Calculated properties

* Tl₂Dy₂ZrSe₆ (space group C2/m): r2SCAN+rVV10 average volume per atom 29.4 Å³ per atom
* Sn(100) on top of CuAl2-structured Ta₂Si(101): r2SCAN+rVV10 interfacial work of separation 2.49 J m-2, work of adhesion (lesser of the work of separation and twice the metal surface energy) 1.19 J m-2, contact angle 0 °, interface spacing 2.02 Å
* ordered CuIn₀.₅Ga₀.₅Se₂ (space group I4̄), (102) face, a half-occupied layer of Se termination above Cu₂InGaSe₂, from the bulk band edges: DFT-r2SCAN surface ionization energy 4.95 eV
* Ti4GeTe8 (space group R3m): r2SCAN+rVV10 average volume per atom 27.5 Å³ per atom
* ordered Mg₀.₅Zn₀.₅S (space group P4̄m2), +2% biaxial strain in the (001) plane: DFT-PBEsol strain energy Es 3.124 meV/atom, average in-plane stress (tensile positive) 1.295 GPa
* Zr₂MoIn (space group P4/mmm): PBEsol+DMFT at 600 K with a fixed double counting percentage of magnetic-ion-derived states at the poorer edge of the DMFT gap Eg, reported as 0 if Eg is zero or set by a wide band 0.00 %
* PdAu₃In (space group Cmcm): DFT-r2SCAN (remark: metallic, and in good metals electrons carry most of the heat) bulk/shear modulus ratio 4.75, longitudinal wave velocity 3.43 km/s, transverse sound velocity 1.39 km/s, mean sound velocity vm 1.58 km/s, Debye temperature 181 K, minimum lattice contribution to the thermal conductivity 0.51 W m-1 K-1
* C₂₄H₂₈LiN₈PrS₄ (space group I4̄): r2SCAN+rVV10 (remark: 4f levels left out) E_hull 163 meV/atom, mass per unit volume 1.62 g/cc
* PaHBr₂ (space group P6₃/mmc): r2SCAN+rVV10 reflection dip wavelength λ_dip 560 nm, reflectance at the local minimum of the reflection spectrum 7 %
* SrZn₂AlSi (space group I4mm), neutral Sr vacancy, 25-atom cell, from the pure elements: OFR2 (remark: doubtful: it includes the strain energy of another functional's geometry) formation energy E_f 3.28 eV
* MgCu₅In₂ (space group P4/mmm): DFT-r2SCAN ε2 at 3 eV excluding the intraband (Drude) term 15, ε2 at 5 eV excluding the intraband (Drude) term 5.3
* Mn₄AlGeC₂ (space group P6̄m2): DFT-r2SCAN free-carrier plasma energy without interband screening 2.84 eV, minimum principal-axis bare plasma energy ħω_p,min 2.25 eV, energy of the lowest-lying plasmon 13.61 eV, fraction of incident sunlight absorbed by an opaque specimen 46 %, T_lum (film thickness 10 nm) 20 %, width of the hyperbolic region 0.00 eV
* CaNi₃Ga₂ (space group P6/mmm): DFT-r2SCAN elastic stiffness C11 190 GPa, elastic stiffness C12 61.8 GPa, elastic stiffness C13 86.4 GPa, elastic stiffness C33 256 GPa, elastic stiffness C44 73.5 GPa
* CaPbMn₂O₆ (space group Pmc2₁): r2SCAN+U bulk elastic modulus 162 GPa
* RbCa₂Y₃In₂Te₈ (space group C2/m): DFT-r2SCAN modulus of elasticity in shear 21 GPa, modulus of elasticity 52 GPa
* Mn3Fe2RuNi3Ga3 (space group Imm2): DFT-PBEsol electronic density of states near the Fermi level (within about 0.4 eV) 0.698 states/eV per atom, degree of spin polarisation around EF 50.17 %, VRH shear modulus G 91.09 GPa, E_Hill 238.8 GPa, maximum phonon frequency at Γ (simulation cell) 289.5 cm-1, largest local magnetic moment (spin contribution) 2.821 μB